Formula	Space group	Case	Method	Result
Li2MgGeO4	C2221	-	r²SCAN	atomic volume 11.3 A^3/atom
In5GaSe6	Cm	nanosheet, 1L nanosheet	PBE+D3(BJ)	cleavage energy 0.30 J/m^2
ZrGeSb	P4/nmm	-	r²SCAN	ρλ figure of merit for c-axis transport 62.26 10⁻¹⁶ Ω m²
HfZr3Al2C2	P3m1	-	PET-OMat-S (machine-learned potential)	minimum optical phonon frequency ω_min at the Γ point (imaginary modes negative) 58.96 1/cm
In3Se2S	Cm	sheet, 1 layer	r²SCAN+D3(BJ)	cleavage energy 0.26 J/m^2
BeZnS2	P3m1	-	GGA-PBEsol	θ_D from the mean sound velocity 465.7 K
ZnSiN2	P3m1	-	GGA-PBE	effective mass of electrons 0.21 m₀
U2IrC2	I4/mmm	-	GGA-PBE	maximum atomic magnetic moment μ_max 0.84 Bohr magnetons; saturation magnetic polarisation J_s 0.00 T; spin polarization ratio at the Fermi energy (absolute value) 0.0 %; energy gain of the FM state over the most stable alternative spin configuration -4 meV per magnetic atom
Ba2NCl	R-3m	-	r²SCAN	atomic volume 27.7 A^3/atom
CaPt3B	Pm-3m	-	r²SCAN+rVV10	ρ_calc 13.59 g/cm³; decomposition energy ΔE_d (compound minus competing phases) 153 meV atom⁻¹; cohesive energy per atom 6.01 eV per atom; DOS at the Fermi level 0.87 per eV per atom
Pt5InAs	P4/mmm	-	r²SCAN	ΔE_f -0.40 eV per atom
Mg5B6O14	P-1	-	PBE0	calculated band gap 7.73 eV
Sc2SeTe2	-	sheet, two layers, parallel, Te over Sc	PET-MAD-S 1.6+D3(BJ) (machine-learned potential)	interlayer binding energy of the bilayer 0.323 J/m^2
Cr2Ir3	P-3m1	-	r²SCAN	rigidity modulus 156 GPa; E-modulus 391 GPa
TlBiCl6(100) surface	C2/m	-	r²SCAN+rVV10	surface semilocal IP 7.80 eV; E_vac − E_CBM (semilocal DFT) 5.94 eV
TiTaN2	P63/mmc	-	r²SCAN	net magnetization 0.11 Bohr magnetons per atom